Computed values

DFT (r2SCAN) run on Mo₄Rh₃Ir₂ in C2/m finished: volume of the unit cell = 261.9 Å³, number of atoms in the cell = 18, volume per atom = 14.55 Å³
DFT-PBEsol run on NaAsSeTe in P3m1 finished: volume of the unit cell (Z = 1) = 132.0 Å³
r2SCAN+rVV10 run on CuPtMo2S6 in P-3m1 finished: volume of the unit cell (40 atoms) = 695.6 Å³
rVV10 run on ZrTiSnS₆ in P3m1 finished: volume of the unit cell (Z = 1) = 199.3 Å³, volume per atom = 22.15 Å³
r2SCAN+D3(BJ) run on W4S3Se4Te in P3m1 finished: volume of the unit cell = 241.0 Å³, number of formula units Z = 1, volume per atom = 20.08 Å³
r2SCAN+rVV10 run on CsBiGeS₄ in P2₁/c finished: volume of the unit cell = 792.4 Å³, number of atoms in the cell = 28
r2SCAN+rVV10 run on KGaF₄ in I4̄2m finished: volume of the unit cell = 202.6 Å³, number of formula units Z = 2, volume per atom = 16.88 Å³
DFT (LDA) run on ZrSnS4 in C2/m finished: volume of the unit cell (Z = 2) = 256.4 Å³
rVV10 run on orthorhombic GeS in Pnma finished: volume of the unit cell = 177.9 Å³, number of formula units Z = 4
PET-OMat-S (machine-learned potential) run on AuIrSe₂ in R3̄m finished: volume of the unit cell (hexagonal axes) = 275.8 Å³, number of formula units Z = 3
DFT (r2SCAN) run on NaMg₂AlS₄ in I4̄2m finished: volume of the unit cell = 362.9 Å³, number of formula units Z = 2, volume per atom = 22.68 Å³
PET-OMat-S (machine-learned potential) run on WCo₂ in I4/mmm finished: volume of the unit cell (Z = 2) = 74.82 Å³, volume per atom = 12.47 Å³